With hybrid DFT (HSE06), we obtain for Zn2BeMgO4 in #121 a unit-cell volume (Z = 2) of 166.0 Å³.
Calculations on Cd2SeTe in #156 with PBE+D3 yield a conventional cell volume of 126.6 Å³ and a number of formula units Z of 1.
With r2SCAN+SOC, we obtain for PdKNa2Cl5F in #8 a unit-cell volume of 478.4 Å³ and a number of atoms in the cell of 20.
With r2SCAN+U, we obtain for PdFeKF6 in #216 a cell volume of 553.0 Å³ and a number of atoms in the cell of 36.
With r2SCAN+rVV10, we obtain for Ga4Sc3 in #71 a unit cell volume (Z = 2) of 258.3 Å³.
Calculations on CaMnGe2O6 in C2/c with r2SCAN+U yield a unit cell volume of 496.8 Å³ and a number of formula units Z of 4.
With DFT (r2SCAN), we obtain for Sc4Pt5Ag in P4/mmm a conventional cell volume of 172.7 Å³ and a number of atoms in the cell of 10.
Calculations on SrGaSbO in P3m1 with DFT (r2SCAN) yield a volume of the conventional unit cell of 94.60 Å³, a number of formula units Z of 1 and a volume per atom of 23.65 Å³.
With MACE-MPA-0 (machine-learned potential), we obtain for purple gold (AuAl2) a volume of the conventional unit cell of 222.6 Å³, a number of formula units Z of 4 and a volume per atom of 18.55 Å³.
Calculations on SnMg2GeN4 in #31 with hybrid DFT (HSE06) yield a conventional cell volume of 202.8 Å³ and a number of formula units Z of 2.
Calculations on CrVB4 in #71 with DFT (r2SCAN) yield a unit cell volume of 94.44 Å³ and a number of formula units Z of 2.
Calculations on BiFeO3 in R-3c with MS-PBEl yield a cell volume V (hexagonal axes) of 367.6 Å³, a number of atoms in the cell of 30 and a volume per atom of 12.25 Å³.
With mBEEF, we obtain for ScRhZn4 in F-43m a volume of the conventional unit cell of 343.1 Å³ and a number of formula units Z of 4.
Calculations on LiBr in F-43m with DFT-PBEsol yield a cell volume V of 195.8 Å³, a number of atoms in the cell of 8 and a volume per atom of 24.47 Å³.
With PET-MAD-S 1.6+D3(BJ) (machine-learned potential), we obtain for ordered Sr0.75Ca0.25Se2 in #3 a volume of the unit cell of 335.1 Å³ and a number of atoms in the cell of 12.
With optB88-vdW, we obtain for rock-salt lanthanum mononitride a unit-cell volume of 148.9 Å³ and a number of atoms in the cell of 8.
With DFT (r2SCAN), we obtain for Zr2Cu3KO6 in #193 a unit cell volume of 358.1 Å³ and a number of formula units Z of 2.
With optB86b-vdW, we obtain for Zn6NbHf in #123 a unit cell volume (Z = 1) of 124.1 Å³.
Calculations on AlFe2W8 in #129 with DFT (r2SCAN) yield a unit-cell volume (Z = 2) of 330.2 Å³ and a volume per atom of 15.01 Å³.
With HSE06+D3(BJ), we obtain for ZrS2 (zirconium disulphide) in #166 a volume of the conventional unit cell (hexagonal axes) of 582.0 Å³ and a number of formula units Z of 9.
With r2SCAN+SOC, we obtain for Zn2CuSc in #225 a unit cell volume (16 atoms) of 238.1 Å³.
With DFT (LDA), we obtain for CdPb3Se4 in #123 a unit cell volume (Z = 1) of 208.3 Å³.
With DFT (r2SCAN), we obtain for Nb2GdB6 in #191 a cell volume of 90.90 Å³ and a number of formula units Z of 1.
Calculations on B1 magnesium telluride with r2SCAN+rVV10 yield a volume of the unit cell (8 atoms) of 208.1 Å³.
Calculations on ordered ScSe0.5S0.5 in #194 with DFT (r2SCAN) yield a unit-cell volume (8 atoms) of 151.3 Å³.
With DFT (r2SCAN), we obtain for SiGe7 in #156 a unit cell volume of 179.3 Å³ and a number of formula units Z of 1.
With DFT (r2SCAN), we obtain for Cd2Mg2SSe3 in P3m1 a unit cell volume (8 atoms) of 213.4 Å³.
With SevenNet-l3i5 (machine-learned potential), we obtain for Zn3Au2Y in #191 a unit cell volume (6 atoms) of 112.3 Å³.
With DFT (r2SCAN), we obtain for Co5PdGe3 in Amm2 (remark: doubtful) a unit-cell volume of 226.9 Å³ and a number of formula units Z of 2.
Calculations on Rh7Ca4P6 in #229 with DFT (r2SCAN) yield a unit-cell volume of 538.9 Å³ and a number of formula units Z of 2.
With MACE-MPA-0 (machine-learned potential), we obtain for Cd5SnO6 in #157 a cell volume V (12 atoms) of 208.3 Å³.
Calculations on Mg3As2 in Pn-3m with PBEsol+D3(BJ) yield a unit cell volume of 225.5 Å³, a number of atoms in the cell of 10 and a volume per atom of 22.55 Å³.